First-principles data

DFT-HSE06 run on SrAlTaO5 (Cmme, no. 67) finished: total spin moment per formula unit = 0.00 μB
DFT-r2SCAN run on cubic perovskite CaPdH3 finished: total spin moment per formula unit = 0.00 μB